| formula | symmetry | functional | result |
|---|---|---|---|
| CaCoRhAs2 | I-4m2 | r²SCAN | ρ × λ (worst axis) 31.1 ×10⁻¹⁶ Ω m² |
| orthorhombic InSr2N2 | Cmce | r²SCAN | ρ × λ (worst axis) 96.7 ×10⁻¹⁶ Ω m²; transport spin polarization P_t 10 % |